Computed values

| Compound | Symmetry | Case | Theory | Remark | Result |
|---|---|---|---|---|---|
| titanium diantimonide | I4/mcm | (101)-oriented surface | r²SCAN | - | work function 4.31 eV |
| Sc2AlIn | Fm-3m | - | r²SCAN | - | density 4.620 g/cm³; mean distance to the nearest neighbour 3.002 Å; lattice constant a 6.932 Å; mean distance from the Al site to its 8 nearest neighbours 3.002 Å |
| Cu2Ge3I12Zn2 | P-1 | - | r2SCAN+rVV10 | - | formation energy -0.38 eV/atom |
| CoO2Pt delafossite | - | (0001) in-plane biaxial strain of +2.4%, no out-of-plane cell relaxation | r²SCAN | - | energy relative to the unstrained cell 19.10 meV/atom; mean in-plane stress, positive in tension 11.73 GPa |
| CrZr4 | I4/m | - | r²SCAN | - | log moment slope with log volume 1.61; hydrostatic bulk modulus 83.9 GPa |
| F4K2Sr | Pbam | - | r²SCAN | - | electron density of states mass 0.59 m_e; effective density of conduction states at 300 K 1.1e+19 per cm³; distance to the next conduction band 0.91 eV; hole mass 21 m_e; hole density of states mass 16 m_e; effective density of valence states at 300 K 1.6e+21 per cm³ |
| Cu8Y3Zn3 | Immm | - | r²SCAN | - | resistivity times mean free path along worst axis 17.8 ×10⁻¹⁶ Ω m² |
| Ge2Mo3SiTi3 | P-62m | uniaxial [0001] strain of +1% | PET-MAD-S 1.6 (machine-learned potential) | without LO-TO splitting | highest zone-center phonon frequency 432 cm-1 |
| Cl2La2Si | P-3m1 | - | r2SCAN+rVV10 | - | energy above hull 14 meV/atom; cohesive energy 5.09 eV/atom; density 4.33 g/cm³ |
| MnO6PtRh | P-31c | - | r²SCAN | - | mean Bader charge (Mn) 1.98 e; mean Bader charge (Pt) 1.73 e; mean Bader charge (Rh) 1.63 e; mean Bader charge (O) -0.89 e |
| GaN channel with a La0.7Ba0.3O1.16N0.13 dielectric | - | - | r2SCAN with hybrid band edges | a learned potential made the glass | hole barrier -0.754 eV |
| 12R-plumbous iodide | R-3m | - | r2SCAN+rVV10 | - | electron density of states mass 0.49 m_e; effective density of conduction states at 300 K 8.7e+18 per cm³; distance to the next conduction band 0.03 eV; hole mass 1.1 m_e; hole density of states mass 1.1 m_e; effective density of valence states at 300 K 2.9e+19 per cm³ |
| amorphous Ta13.6Al11.9Zr5Si2.6O66.9 | - | - | r²SCAN | a learned potential made the glass | static dielectric constant 13.1 |
| Ag6LaSr5 | Immm | - | r²SCAN | - | interband ε2 (3 eV) 6.6; interband ε2 (5 eV) 4.1 |
| HfSi3Ti2 | C2/c | - | GGA-PBEsol | - | volume 15.3 Å³/atom |
| AlB6O18Sr6Y | R-3 | Y-site Zr | r2SCAN with HSE06 band edges | - | transition level above valence band (+1/0) 5.29 eV; transition level below conduction band (+1/0) 1.53 eV; transition level above valence band (0/-1) 5.97 eV; transition level below conduction band (0/-1) 0.85 eV; transition level above valence band (-1/-2) 6.17 eV; transition level below conduction band (-1/-2) 0.65 eV |